compound; space group; functional; remark; result
rhombohedral Al1 Fe3 Ti2; #166; GGA-PBEsol; -; magnetic moment 3.22 μB/formula unit
hexagonal Cd1 Mg7; #187; r²SCAN; -; magnetic moment per formula unit 0.00 μB
Na2LiCu3N2; C2/m; r²SCAN; -; magnetic moment 0.00 μB per formula unit
tetragonal Mo2FeB2 (molybdenum iron boride); #127; GGA-PBE; -; net magnetic moment 0.00 μB per formula unit
rhombohedral As4 O12 Si3; #146; GGA-PBE; -; total magnetic moment per formula unit 0.00 μB
rhombohedral Co4 Fe1 Ga5; #166; r²SCAN; -; magnetic moment per formula unit 0.00 μB
Pd2Pt2Ni3; Cmmm; r2SCAN-L; another spin order may be lower; net moment 3.22 μB/formula unit
tetragonal KCl3 (potassium trichloride); #129; r²SCAN; -; total magnetic moment per formula unit 0.00 μB
NaLiBa2F6; I4/m; r²SCAN; -; net magnetic moment 0.00 μB/formula unit
Ni3Sb; I4/mmm; r²SCAN; -; magnetic moment 0.02 μB per formula unit
tetragonal Ba1 Bi2 O4; #123; r2SCAN+rVV10; -; total magnetic moment per formula unit 0.00 μB
cubic Bi1 Br1 H2 Na6; #225; r2SCAN+rVV10; -; net magnetic moment 0.00 μB per formula unit
hexagonal Nb1 Sb5 U3; #193; r2SCAN+rVV10; -; total magnetic moment per formula unit 0.00 μB
La2Cr2Co12Si3; R-3m; r²SCAN; -; total magnetic moment per formula unit 16.06 μB
HfRu2Te6; Pbca; r2SCAN+rVV10; -; total spin moment 0.00 μB per formula unit
tetragonal Au3 Fe1; #139; OFR2; another spin order may be lower; net moment per formula unit 3.23 μB
orthorhombic Mg1 Mn3 Se1 Te3; #38; r²SCAN; not the ground state; net magnetic moment per f.u. 15.00 Bohr magnetons
orthorhombic Al1 Fe1 Ga1; #47; PBEsol+SOC; -; magnetic moment per formula unit 0.00 μB
Li3TaTe4; P-43m; r2SCAN+rVV10; -; total spin moment 0.00 μB per formula unit
trigonal Ba1 Co2 F6; #162; GGA-PBEsol; -; net moment 6.00 μB/formula unit
monoclinic Ba1 O2 Sn1; #15; r²SCAN; -; total spin moment 0.00 μB/formula unit
monoclinic TiTe3 (titanium tritelluride); #11; vdW-DF3-opt2; -; total spin moment per formula unit 0.00 μB
monoclinic Ba1 Cr3 O14 P4; #14; r2SCAN+U; -; magnetic moment 0.00 μB/formula unit
tetragonal Pd40 Pr1 Sn8 Y7; #139; r²SCAN; 4f moments left out; net magnetic moment 0.00 μB per formula unit